Simulation summary

RbNa2AuO2 in Pnnm; DFT (r2SCAN); c_v at 298 K: 0.370 J/(g K)